First-principles data

Meep, on r²SCAN with the gap of HSE06 predicts that Cs$_2$V$_5$O$_{13}$ (space group I4mm) has a 248 nm extinction ratio as a wire-grid polarizer of 6.3 dB and a transmittance of the wire-grid polariser at a wavelength of 248 nm of 80 %.